Formula & Space group & Functional & Result \\
\hline
ZnCaOTe & P63mc & r²SCAN & volume of the conventional unit cell (Z = 2) 172.1 Å³ \\
CoLa & R-3m & MS-PBEl & unit cell volume (hexagonal axes) 306.4 Å³; number of atoms in the cell 12 \\
Fe2OF3 & Pmn21 & r2SCAN+U & unit cell volume (12 atoms) 139.7 Å³ \\
MgPO3F & R-3 & r2SCAN+rVV10 & volume of the conventional unit cell (hexagonal axes, 36 atoms) 423.4 Å³ \\
SnGe4Pb & P3m1 & PET-OMat-S (machine-learned potential) & unit cell volume 175.1 Å³; number of atoms in the cell 6 \\
Pb2AgRhTh2 & P63mc & r²SCAN & conventional cell volume (Z = 2) 319.6 Å³ \\
Ti2WRh9 & R3m & r²SCAN & unit cell volume (hexagonal axes) 503.3 Å³; number of formula units Z 3 \\
Na2ScO6I & R-3 & r²SCAN & unit cell volume (hexagonal axes) 349.5 Å³; number of atoms in the cell 30 \\